Computed values

Cu3Li2Na3O12Ti4 (C2/m, no. 12) | r2SCANh | conventional cell volume (48 atoms) 511.2 Å³ | volume per atom 10.65 Å³
Ge3Pt2Se5 (R-3m, no. 166) | r²SCAN | conventional cell volume (hexagonal axes, Z = 3) 597.1 Å³